First-principles data

| compound | space group | functional | remark | result |
|---|---|---|---|---|
| monoclinic Al7Ag | No. 10 | hybrid DFT (HSE06) | - | volume of the conventional unit cell 131.9 Å³; number of atoms in the cell 8 |
| monoclinic Pd8Pt2NbTa | No. 12 | hybrid DFT (HSE06) | - | volume of the conventional unit cell 365.1 Å³; number of formula units Z 2 |
| orthorhombic TiBaO3 | - | DFT (r2SCAN) | - | volume of the conventional unit cell 131.4 Å³; number of formula units Z 2; volume per atom 13.14 Å³ |
| orthorhombic Ni3PdPt | No. 44 | DFT (PBEsol) | - | volume of the conventional unit cell 123.5 Å³; number of atoms in the cell 10; volume per atom 12.35 Å³ |
| cubic ZnLa | No. 221 | DFT (PBE) | - | volume of the conventional unit cell 54.30 Å³; number of atoms in the cell 2 |
| VMn7CN | P4/mmm | DFT-LDA | doubtful | volume of the conventional unit cell (Z = 1) 100.2 Å³; volume per atom 10.02 Å³ |
| hexagonal ZnYGe | No. 194 | DFT (r2SCAN) | - | volume of the conventional unit cell (12 atoms) 241.4 Å³ |
| SnGe2SiO8 | Pmmm | DFT (PBE) | - | volume of the conventional unit cell 120.5 Å³; number of formula units Z 1 |
| tetragonal AlZn2NaTe4 | No. 121 | r2SCAN+rVV10 | - | volume of the conventional unit cell (16 atoms) 495.4 Å³ |
| DyNiGe2 | Cmcm | DFT (r2SCAN) | - | volume of the conventional unit cell 279.2 Å³; number of atoms in the cell 16 |
| BeBiP | Pbcm | r2SCAN+rVV10 | - | volume of the conventional unit cell 276.4 Å³; number of formula units Z 4 |
| Bi2Sb2SeTe5 | C2/m | PBE+D3(BJ) | - | volume of the conventional unit cell 634.7 Å³; number of formula units Z 2 |
| cubic Ag2O | Pn-3m | DFT-LDA | - | volume of the conventional unit cell 100.3 Å³; number of formula units Z 2 |
| rhombohedral KAl3S2O14H6 | No. 166 | PBE+D3 | - | volume of the conventional unit cell (hexagonal axes) 734.0 Å³; number of atoms in the cell 78 |
| MoTaSeTe3 | P3m1 | rVV10 | - | volume of the conventional unit cell 313.3 Å³; number of atoms in the cell 12 |
| orthorhombic MgTl2Te2 | No. 72 | DFT (r2SCAN) | - | volume of the conventional unit cell (Z = 4) 710.6 Å³; volume per atom 35.53 Å³ |
| tetragonal SiGeC2 | No. 115 | PET-OMat-S (machine-learned potential) | - | volume of the conventional unit cell 90.41 Å³; number of atoms in the cell 8 |
| Mg6GeO8 | Fm-3m | hybrid DFT (HSE06) | - | volume of the conventional unit cell (60 atoms) 589.2 Å³ |
| trigonal Ru9MoNb2 | No. 164 | DFT (PBEsol) | - | volume of the conventional unit cell (Z = 1) 169.5 Å³ |
| BaCO3 | P-421m | hybrid DFT (HSE06) | - | volume of the conventional unit cell 137.9 Å³; number of atoms in the cell 10 |
| rhombohedral Sn3Ge2 | No. 160 | PET-OMAD-S (machine-learned potential) | - | volume of the conventional unit cell (hexagonal axes, 30 atoms) 893.0 Å³ |
| TaNbCN | P3m1 | DFT (PBEsol) | - | volume of the conventional unit cell 43.78 Å³; number of formula units Z 1 |
| tetragonal Pt3Co3Fe2 | No. 99 | LAK | - | volume of the conventional unit cell (Z = 1) 109.2 Å³ |
| tetragonal In7PSb6 | No. 119 | PET-OMAD-S (machine-learned potential) | - | volume of the conventional unit cell 928.0 Å³; number of atoms in the cell 28 |